## Ga₃Si₆P₃N₁₆ in P1, triclinic
r2SCAN results
conventional cell volume: 300.4 Å³
number of atoms in the cell: 28
volume per atom: 10.73 Å³

## Ni₂LuSi₂ in I4/mmm, tetragonal
r2SCAN results
conventional cell volume (Z = 2): 142.9 Å³
volume per atom: 14.29 Å³

## Ag₄K₂S₃ in C2/m, monoclinic
r2SCAN results
conventional cell volume: 824.4 Å³
number of atoms in the cell: 36

## Ti5Mn4Ga in P4/mmm
r2SCAN results
conventional cell volume (10 atoms): 139.9 Å³

## titanium arsenide (TiAs) in Cmcm, orthorhombic
PBEsol results
conventional cell volume (Z = 8): 269.2 Å³

## YHg2 in P6/mmm
LDA results
conventional cell volume: 66.74 Å³
number of formula units Z: 1

## BiMg₄Se₂Cl in I4/mmm, tetragonal
MACE-MPA-0 (machine-learned potential) results
conventional cell volume: 368.9 Å³
number of atoms in the cell: 16
volume per atom: 23.06 Å³

## Pt₃Ir₂P₁₀ in P2₁/c, monoclinic
r2SCAN results
conventional cell volume: 468.0 Å³
number of atoms in the cell: 30

## CdPtW in P4/nmm, tetragonal
HSE06 results
conventional cell volume (6 atoms): 101.1 Å³

## GeZrO₄ in P4̄m2, tetragonal
SevenNet-0 (machine-learned potential) results
conventional cell volume (Z = 1): 66.61 Å³

## MnNbSi in Pnma, orthorhombic
r2SCAN results
conventional cell volume: 169.3 Å³
number of atoms in the cell: 12
volume per atom: 14.11 Å³

## IrSiTe in P2₁/c, monoclinic
r2SCAN results
conventional cell volume: 233.5 Å³
number of atoms in the cell: 12

## Hf3Zr3AuSn in R3
PBEsol results
conventional cell volume (hexagonal axes, 24 atoms): 492.3 Å³

## HfLuSbO₆ in P3̄1c, trigonal
r²SCANh results
conventional cell volume (Z = 2): 229.9 Å³
volume per atom: 12.77 Å³

## Mg₂STe in P3m1, trigonal
PBEsol results
conventional cell volume: 109.9 Å³
number of formula units Z: 1
volume per atom: 27.47 Å³

## CdZn3S4 in P-4m2
PBEsol results
conventional cell volume: 163.8 Å³
number of atoms in the cell: 8